DFT results

At the DFT (PBEsol) level, Al2GaPAs2 (Imm2) shows a unit cell volume (Z = 2) of 263.7 Å³.
At the SevenNet-l3i5 (machine-learned potential) level, Zn4AgAu2 (R-3m, rhombohedral) shows a volume of the unit cell (hexagonal axes) of 367.9 Å³ and a number of formula units Z of 3.